Calculated properties

the Pd3Bi(100) surface (space group Pmma, orthorhombic) (terminated by Pd3Bi over Pd3Bi) was studied in r2SCAN meta-GGA, where its average surface energy of the two slab faces equals 0.96 J m-2 and its mean direction-averaged surface stress (tensile positive) equals 2.2 N/m.
the Ca2Cu5Al5(011) surface (space group Pmmm, orthorhombic) (terminated by 2 Cu over CuAl3 and, on the other side, terminated by Ca2Al2 over 2 Cu) was studied in r2SCAN meta-GGA, where its average surface energy of the two slab faces equals 1.21 J m-2 and its mean direction-averaged surface stress (tensile positive) equals 0.9 N/m.
the Ag2AsPSe4(011) surface (space group P1, triclinic) (terminated by Se over Se and As and, on the other side, terminated by Ag over Se) was studied in r2SCAN+rVV10, where its average surface energy of the two slab faces equals 0.38 J m-2 and its mean direction-averaged surface stress (tensile positive) equals 0.2 N/m.
Within r2SCAN meta-GGA, the VFe2B4(011) surface (space group Immm, orthorhombic) (terminated by a half-occupied layer of V over Fe) is found to have an average surface energy of the two slab faces of 3.32 J m-2 and a mean direction-averaged surface stress (tensile positive) of 0.6 N/m.
Within r2SCAN+rVV10, the (001) surface of ZnInGaTeSe3 (space group P1) (ending in half a plane of Ga over 2 Se and, on the other side, ending in half a plane of Ga over Te) is found to have an average surface energy of the two slab faces of 0.77 J m-2, a height of occupied surface states above the valence-band maximum (VBM) of 0.33 eV and a mean direction-averaged surface stress (tensile positive) of 0.5 N/m.
the alpha″-Fe8N(101) surface (terminated by N over 3 Fe and, on the other side, terminated by 3 Fe over Fe) was studied in r2SCAN meta-GGA, where its average surface energy of the two slab faces equals 2.41 J m-2 and its mean direction-averaged surface stress (tensile positive) equals 2.0 N/m.
Within r2SCAN meta-GGA, the (10-11) facet of CrN (chromium nitride) (space group P6_3/mmc, hexagonal) (terminated by Cr over CrN and, on the other side, terminated by CrN over N) is found to have an average surface energy of the two slab faces of 2.07 J m-2 and a mean direction-averaged surface stress (tensile positive) of 1.5 N/m.
The (10-11) surface of Pr3TiSb5 (space group P63/mcm) (ending in Sb over Pr and, on the other side, ending in PrSb over Sb) was studied in r2SCAN+rVV10, where its average surface energy of the two slab faces equals 1.01 J m-2 and its mean direction-averaged surface stress (tensile positive) equals 0.7 N/m.
Within r2SCAN meta-GGA, the SrRuIrAs2(103) surface (space group I-4m2, tetragonal) (terminated by Ru over As and, on the other side, terminated by Ir over As) is found to have an average surface energy of the two slab faces of 0.99 J m-2 and a mean direction-averaged surface stress (tensile positive) of 0.3 N/m.
Within r2SCAN meta-GGA, the BaGa(BO3)F2(0001) surface (space group P6_3/m, hexagonal) (terminated by F over Ba and, on the other side, terminated by GaBO3 over F) is found to have an average surface energy of the two slab faces of 0.62 J m-2, a height of occupied surface states above the valence-band maximum (VBM) of 0.39 eV and a mean direction-averaged surface stress (tensile positive) of 1.0 N/m.
Within r2SCAN meta-GGA, the YRu2Zn20(110) surface (space group Fd-3m, cubic) (terminated by 5 Zn over 2 Zn and, on the other side, terminated by YRuZn5 over 5 Zn) is found to have an average surface energy of the two slab faces of 1.38 J m-2 and a mean direction-averaged surface stress (tensile positive) of 0.9 N/m.
the Mn5GaSe8(100) surface (space group F-43m, cubic) (terminated by a half-occupied layer of Ga over Mn2Se2) was studied in r2SCAN meta-GGA, where its average surface energy of the two slab faces equals 0.47 J m-2 and its mean direction-averaged surface stress (tensile positive) equals 1.2 N/m.
The (10-10) surface of YAgSi (space group P-62m) (ending in half a plane of Ag over Si and, on the other side, ending in half a plane of Ag over YAgSi) was studied in r2SCAN meta-GGA, where its average surface energy of the two slab faces equals 1.52 J m-2 and its mean direction-averaged surface stress (tensile positive) equals 0.7 N/m.
the W3Al(110) surface (space group Pm-3n, cubic) (terminated by Al over W and, on the other side, terminated by W over W and W) was studied in r2SCAN meta-GGA, where its average surface energy of the two slab faces equals 3.22 J m-2 and its mean direction-averaged surface stress (tensile positive) equals 3.8 N/m.
the MgZnO2(100) surface (space group Pmc2_1, orthorhombic) (terminated by ZnO over MgO and, on the other side, terminated by MgO over ZnO) was studied in r2SCAN meta-GGA, where its average surface energy of the two slab faces equals 1.38 J m-2, its height of occupied surface states above the valence-band maximum (VBM) equals 0.34 eV and its mean direction-averaged surface stress (tensile positive) equals -0.5 N/m.
The (100) surface of LaCr4Al8 (space group I4/mmm) (ending in Al over Al and 4 Cr and, on the other side, ending in LaAl4 over Al) was studied in r2SCAN meta-GGA, where its average surface energy of the two slab faces equals 1.41 J m-2 and its mean direction-averaged surface stress (tensile positive) equals 1.0 N/m.
the Sc2Co3Ir(10-11) surface (space group R-3m, rhombohedral) (terminated by Co over Sc and, on the other side, terminated by Sc over Co2Ir) was studied in r2SCAN meta-GGA, where its average surface energy of the two slab faces equals 2.13 J m-2 and its mean direction-averaged surface stress (tensile positive) equals 3.2 N/m.
the Y5Cu3(101) surface (space group P4/mmm, tetragonal) (terminated by Cu over Cu and Cu and, on the other side, terminated by Y over Y, Y, Y and Y) was studied in r2SCAN meta-GGA, where its average surface energy of the two slab faces equals 1.33 J m-2 and its mean direction-averaged surface stress (tensile positive) equals 0.5 N/m.
Within r2SCAN meta-GGA, the Cu2HgSnSe2S2(110) surface (space group C2, monoclinic) (terminated by a half-occupied layer of Hg over Se and, on the other side, terminated by a half-occupied layer of Hg over S) is found to have an average surface energy of the two slab faces of 0.40 J m-2 and a mean direction-averaged surface stress (tensile positive) of -0.1 N/m.
Within r2SCAN meta-GGA, the (031) surface of Hf2TiIr2In3 (space group Amm2) (ending in half a plane of In over Ir and, on the other side, ending in half a plane of In over In) is found to have an average surface energy of the two slab faces of 1.74 J m-2 and a mean direction-averaged surface stress (tensile positive) of 2.2 N/m.
Within r2SCAN meta-GGA, the (10-11) facet of ZnO (zinc oxide) (space group P6_3mc, hexagonal) (terminated by a half-occupied layer of Zn over a half-occupied layer of O, Zn, O, O, a half-occupied layer of Zn, a half-occupied layer of O and 2 Zn and, on the other side, terminated by a half-occupied layer of O over a half-occupied layer of Zn, Zn, a half-occupied layer of O, a half-occupied layer of Zn and 2 O) is found to have an average surface energy of the two slab faces of 1.58 J m-2 and a mean direction-averaged surface stress (tensile positive) of -0.7 N/m.
the BaPdGe3(001) surface (space group I4mm, tetragonal) (terminated by Ba over Ge and, on the other side, terminated by Pd over 2 Ge) was studied in r2SCAN meta-GGA, where its average surface energy of the two slab faces equals 0.89 J m-2 and its mean direction-averaged surface stress (tensile positive) equals 0.3 N/m.
Within r2SCAN meta-GGA, the Zr2Ir6B(100) surface (space group Fm-3m, cubic) (terminated by Ir4B over Zr2Ir2 and, on the other side, terminated by Zr2Ir2 over Ir4B) is found to have an average surface energy of the two slab faces of 2.98 J m-2 and a mean direction-averaged surface stress (tensile positive) of 3.7 N/m.
Within r2SCAN+rVV10, the (100) surface of CaLaBi6 (space group P4/mmm) (ending in 4 Bi over CaLaBi2 and, on the other side, ending in CaLaBi2 over 4 Bi) is found to have an average surface energy of the two slab faces of 0.62 J m-2 and a mean direction-averaged surface stress (tensile positive) of 1.3 N/m.